DFT results

r2SCAN+rVV10 gives KNb2O4 [Pmm2] a maximum atomic magnetic moment μ$_{max}$ of 0.10 Bohr magnetons, a magnetic polarization J of 0.04 T, an abs(P(E$_{F}$)) of 41 % and an energy change from FM to the most stable non-FM ordering of 13 meV per magnetic atom.

r2SCAN meta-GGA predicts that LaCoNi$_{4}$ [P6/mmm] has a maximum atomic magnetic moment μ$_{max}$ of 1.72 Bohr magnetons, a magnetic polarization J of 0.40 T, an abs(P(E$_{F}$)) of 67 % and an energy change from FM to the most stable non-FM ordering of 12 meV per magnetic atom.

r2SCAN meta-GGA gives VRhAs [P4/nmm] a maximum atomic magnetic moment μ$_{max}$ of 1.52 Bohr magnetons, a magnetic polarization J of 0.00 T, an abs(P(E$_{F}$)) of 0.0 % and an energy change from FM to the most stable non-FM ordering of -73 meV per magnetic atom.

r2SCAN meta-GGA gives NpMn$_{2}$ [Fd-3m] a maximum atomic magnetic moment μ$_{max}$ of 4.05 Bohr magnetons, a magnetic polarization J of 0.42 T and an abs(P(E$_{F}$)) of 67 %. In the lab, NpMn2 (Fd-3m) shows an ordered moment of 0.3 μB (Laves phase, polycrystal, for Np, 5 K, approximate, in applied field, neutron diffraction) and a saturation moment per atom of 0.13 μB (cubic Laves phase (MgCu2 type), magnetization).

r2SCAN+U predicts that Sr$_{2}$MnTcO$_{6}$ [P-3m1] has a maximum atomic magnetic moment μ$_{max}$ of 2.51 Bohr magnetons, a magnetic polarization J of 0.00 T and an energy change from FM to the most stable non-FM ordering of -168 meV per magnetic atom.

r2SCAN+U predicts that FeTaO$_{4}$ [Cmmm] has a maximum atomic magnetic moment μ$_{max}$ of 4.03 Bohr magnetons, a magnetic polarization J of 0.00 T and an energy change from FM to the most stable non-FM ordering of -18.9 meV per magnetic atom. When FeTaO4 (P42/mnm) is measured, the ordered moment is 2.96 μB (for Fe, 77 K).

DFT (PBE) gives ilmenite-type NaMnCl$_{3}$ a maximum atomic magnetic moment μ$_{max}$ of 4.36 Bohr magnetons, a magnetic polarization J of 0.00 T and an energy change from FM to the most stable non-FM ordering of -6 meV per magnetic atom.

r2SCAN+U predicts that BaSrNiWO$_{6}$ [F-43m] has a maximum atomic magnetic moment μ$_{max}$ of 1.72 Bohr magnetons, a magnetic polarization J of 0.00 T and an energy change from FM to the most stable non-FM ordering of -13 meV per magnetic atom.

r2SCAN+U gives LiNi$_{2}$O$_{4}$ [Imma] (remark: the magnetic order is undecided) a maximum atomic magnetic moment μ$_{max}$ of 1.40 Bohr magnetons, an abs(P(E$_{F}$)) of 99 % and an energy change from FM to the most stable non-FM ordering of 18 meV per magnetic atom.

r2SCAN meta-GGA gives Lu2N [R-3m] (remark: the magnetic order is undecided) a maximum atomic magnetic moment μ$_{max}$ of 0.34 Bohr magnetons, a magnetic polarization J of 0.00 T, an abs(P(E$_{F}$)) of 0.0 % and an energy change from FM to the most stable non-FM ordering of -3.3 meV per magnetic atom.

r2SCAN meta-GGA gives Ti$_{3}$Nb [Cmcm] a maximum atomic magnetic moment μ$_{max}$ of 0.87 Bohr magnetons, a magnetic polarization J of 0.00 T and an abs(P(E$_{F}$)) of 0.0 %.

r2SCAN meta-GGA predicts that Zr3TcOs2 [Cmcm] (remark: the magnetic order is undecided) has a maximum atomic magnetic moment μ$_{max}$ of 0.23 Bohr magnetons, a magnetic polarization J of 0.03 T, an abs(P(E$_{F}$)) of 10 % and an energy change from FM to the most stable non-FM ordering of 1 meV per magnetic atom.

r2SCAN+U predicts that K$_{2}$NaMoF$_{6}$ [Fm-3m] (remark: the magnetic order is undecided) has a maximum atomic magnetic moment μ$_{max}$ of 1.72 Bohr magnetons, a magnetic polarization J of 0.23 T and an energy change from FM to the most stable non-FM ordering of 0.0 meV per magnetic atom.

r2SCAN+U predicts that La$_{2}$NiCoO$_{6}$ [P2$_{1}$/c] has a maximum atomic magnetic moment μ$_{max}$ of 1.85 Bohr magnetons, an abs(P(E$_{F}$)) of 100 % and an energy change from FM to the most stable non-FM ordering of 32 meV per magnetic atom.

r2SCAN+rVV10 predicts that Bi$_{2}$VO$_{5}$ [I4mm] has a maximum atomic magnetic moment μ$_{max}$ of 0.68 Bohr magnetons, a magnetic polarization J of 0.00 T and an energy change from FM to the most stable non-FM ordering of -31 meV per magnetic atom.

r2SCAN+rVV10 gives MnHfF$_{8}$ [C2/c] a maximum atomic magnetic moment μ$_{max}$ of 2.30 Bohr magnetons, a magnetic polarization J of 0.00 T and an energy change from FM to the most stable non-FM ordering of -2 meV per magnetic atom.

r2SCAN+U gives Cr$_{2}$V$_{7}$O$_{10}$ [P-1] a maximum atomic magnetic moment μ$_{max}$ of 2.37 Bohr magnetons and an energy change from FM to the most stable non-FM ordering of -242.7 meV per magnetic atom.

HSE06 hybrid DFT gives BaReO3 [Pm-3m] a maximum atomic magnetic moment μ$_{max}$ of 1.32 Bohr magnetons and a magnetic polarization J of 0.00 T.

r2SCAN+U predicts that VO$_{2}$ [P2$_{1}$/c] has a maximum atomic magnetic moment μ$_{max}$ of 0.80 Bohr magnetons and a magnetic polarization J of 0.35 T.

r2SCAN+rVV10 predicts that Y$_{2}$C electride [R-3m] has a maximum atomic magnetic moment μ$_{max}$ of 0.02 Bohr magnetons, a magnetic polarization J of 0.05 T and an abs(P(E$_{F}$)) of 6 %.

r2SCAN meta-GGA predicts that elpasolite-type Cs$_{2}$KAgF$_{6}$ has a maximum atomic magnetic moment μ$_{max}$ of 0.96 Bohr magnetons, a magnetic polarization J of 0.00 T and an energy change from FM to the most stable non-FM ordering of -3 meV per magnetic atom.

r2SCAN+rVV10 gives Cs2HgPdCl6 [P4/mmm] a maximum atomic magnetic moment μ$_{max}$ of 0.87 Bohr magnetons, a magnetic polarization J of 0.00 T and an energy change from FM to the most stable non-FM ordering of -100 meV per magnetic atom.

r2SCAN meta-GGA gives PbCrO$_{3}$ [Pm-3m] a maximum atomic magnetic moment μ$_{max}$ of 1.85 Bohr magnetons, a magnetic polarization J of 0.41 T, an abs(P(E$_{F}$)) of 100 % and an energy change from FM to the most stable non-FM ordering of 7 meV per magnetic atom. Experimentally, it has an ordered moment of 1.9 μB (perovskite, for Cr, neutron diffraction).

r2SCAN meta-GGA predicts that Sc$_{2}$Mo$_{2}$AlC$_{2}$N [P6$_{3}$/mmc] (remark: the magnetic order is undecided) has a maximum atomic magnetic moment μ$_{max}$ of 0.13 Bohr magnetons, a magnetic polarization J of 0.00 T, an abs(P(E$_{F}$)) of 0.0 % and an energy change from FM to the most stable non-FM ordering of -2 meV per magnetic atom.